First-principles data

r²SCAN run on Ga6InAg2 (C2/m) finished: unscreened plasma energy of the conduction electrons = 6.83 eV, minimum unscreened ħω_p over polarizations = 6.00 eV, lowest plasmon energy = 12.19 eV, plasmonic FOM (−Re ε/Im ε) at 633 nm = 1.0, total solar absorptance of an opaque surface = 19 %, visible light transmittance of a 10 nm film = 11 %
r2SCAN+U+rVV10 run on Co2AgF12 (P-1) finished: shear modulus = 18.9 GPa, elastic modulus (E) = 46.6 GPa, ν = 0.23, calculated density = 4.16 g/cm³, bulk modulus B = 28.3 GPa, A^U = 0.73
r²SCAN run on CuBa2Si2O7 (P-42_1m) finished: magnitude of the Cu quadrupole coupling constant = 88.8 MHz, highest pure quadrupole resonance frequency of copper = 44.4 MHz, electric field gradient (EFG) Vzz at silicon nuclei = 3.32 ×10²¹ V/m², η of the EFG at Si = 0.56
r2SCAN+rVV10 run on Na2LaPuSe4 (P2/m) finished: hull distance = 2 meV/atom, E_coh = 4.51 eV atom⁻¹, calculated density = 5.68 g/cm³, SOC-corrected formation energy = -1.875 eV atom⁻¹
GGA-PBEsol run on monoclinic zirconium(IV) oxide (P2_1/c) finished: shear modulus of a randomly oriented polycrystal = 90.9 GPa, tensile modulus (isotropic) = 234 GPa, ν_iso = 0.287, C11 = 305 GPa, C12 = 169 GPa, C13 = 88.9 GPa [observed: shear modulus = 96.5 GPa (monoclinic), Young's modulus = 250 GPa (monoclinic), Poisson's ratio = 0.3 (monoclinic, ceramic)]
r2SCAN with HSE06 band edges run on delafossite RhCuO2, Co-on-Rh substitution finished: charge-state transition level (−/0) referenced to the VBM = 1.47 eV, charge-state transition level (−/0) under the CBM = 0.78 eV
r²SCAN run on NbCr3Ag2S8 (C2) finished: cell volume per atom = 19.3 Å³/atom
r²SCAN run on MnSi2 (manganese disilicide) (P4/mmm) finished: shortest Si–Si distance = 2.35 Å, nearest-neighbour bond length d(Mn–Si) = 2.38 Å
r2SCAN+rVV10 shifted to the HSE06 gap run on LaBa2NaS4 (P2/m) finished: refractive index at 589 nm for light polarized at 42° to a = 2.27, RI at 589 nm (along b) = 2.29, RI at 589 nm (23° from the c axis) = 2.36
r²SCAN run on ordered Ba1.5Sr0.5NF (Cm) finished: elastic stiffness constant C11 = 74.1 GPa, elastic stiffness constant C12 = 34.3 GPa, elastic stiffness constant C13 = 34.5 GPa, elastic stiffness constant C22 = 97.8 GPa, elastic stiffness constant C23 = 36.3 GPa, elastic stiffness constant C33 = 92.5 GPa
r2SCAN+rVV10 shifted to the HSE06 gap run on C12H17KO (P2_1) finished: long-wavelength refractive index = 1.66, high-frequency dielectric constant ε∞ = 2.77, refractive index at 589 nm = 1.70, zero-frequency electronic birefringence Δn(0) = 0.100, optical birefringence at 589 nm = 0.118, Abbe no. = 23
r²SCAN run on RuEuB4 (Pbam) finished: ρλ product along the least favorable axis = 50.2 ×10⁻¹⁶ Ω m², spin polarization of the current = -21 %
HSE run on UMgCsBr6 (P-31c) finished: magnitude of the largest U magnetic moment within atomic spheres = 2.79 Bohr magnetons
r²SCAN run on NaCuZr2Se5 (Cmcm) finished: cell volume per atom = 24.0 Å³/atom
r²SCAN run on Ba6Sr8Ni (R-3), (11-20) surface, 11.3 Å film finished: E_vac − EF = 2.36 eV
r²SCAN run on Ga2MgSiAs4 (I-42m), at 600 K finished: κ_lat (a axis) = 9.6 W/(m K), κL,b = 9.6 W/(m K), phonon thermal conductivity parallel to c = 9.3 W/(m K)
r2SCAN with HSE06 band edges run on BaMoO6Se (P2_1/c), La-on-Ba substitution (remark: further charges may be stable) finished: ZPL for capture of a valence-band hole (initial charge state 0) = 3.33 eV, relaxation energy for hole capture in charge state 0 = 0.89 eV, mean energy of the phonons coupled to hole capture by a centre of charge 0 = 73 meV, classical barrier for nonradiative hole capture in charge state 0 = 1.67 eV, PL peak position for radiative hole capture by the 0 charge state = 2.44 eV, emission FWHM at room temperature for hole capture in charge state 0 = 0.64 eV
r2SCAN+rVV10 with HSE06 band edges run on film of SiO2 (101) (P4_12_12) on Si2N2O (010) finished: band offset VBM(SiO2) − VBM(Si2N2O) = -1.69 eV, band offset CBM(SiO2) − CBM(Si2N2O) = -0.782 eV
r2SCAN+rVV10 run on C4H12N2NiO6S2 (P2_1/c) finished: rate of change of the band gap with pressure = 2.0 meV/GPa, computed bandgap volume deformation potential αV = -0.04 eV, computed slope of the minimum direct gap vs. ln(V/V0) = -0.77 eV, volume scaling exponent of the magnetic moment = -0.01, bulk modulus B = 22.1 GPa
a dielectric-dependent hybrid with spin–orbit coupling run on β-(Al0.25Ga0.75)2O3/β-Al0.75In0.25GaO3 interface, strained to β-(Al0.25Ga0.75)2O3 (001) (remark: this method failed a lab check: barrier for holes) finished: band offset VBM(β-(Al0.25Ga0.75)2O3) − VBM(β-Al0.75In0.25GaO3) = 0.022 eV
r2SCAN with spin–orbit coupling run on B2S2O9 (C2), n-type conduction finished: Seebeck coefficient S at room temperature and doping concentration 1e+18 cm⁻³ = -438 uV/K, Seebeck coefficient S at room temperature and doping concentration 1e+19 cm⁻³ = -245 uV/K, Seebeck coefficient S at room temperature and doping concentration 1e+20 cm⁻³ = -87 uV/K, Seebeck coefficient S at room temperature and doping concentration 1e+21 cm⁻³ = -17 uV/K
r²SCAN run on Bi3Sb3WO12 (R3) finished: cell volume per atom = 15.9 Å³/atom
r2SCAN+U shifted to the HSE06 gap run on Cr2AgO6 (P-1) finished: refractive index at 589 nm for light polarized at 18° to a = 2.46, real part of the refractive index at 589 nm with the electric field 25° off the b axis = 2.77, RI at 589 nm (36° from the c axis) = 3.13
HSE run on Bi5La3O12 (I-43m) finished: computed direct gap Eg^dir = 3.91 eV, computed E_gap with SO coupling = 3.83 eV, computed smallest same-k valence-to-conduction gap with SOC = 3.83 eV